Computed values

At the r²SCAN+D3(BJ) level, SrHN [I4mm] shows a cell volume V of 84.53 Å³ and a number of atoms in the cell of 6.

According to r²SCAN, Ni5 Pd2 Pt5 [No. 12] has a volume of the unit cell (24 atoms) of 324.0 Å³.

According to r²SCAN, Bi3 La19 S29 Sr5 [No. 1] has a unit cell volume of 1424 Å³ and a number of atoms in the cell of 56.

At the r²SCAN level, Al1 C2 Nb1 [No. 166] shows a unit-cell volume (hexagonal axes, 12 atoms) of 125.8 Å³.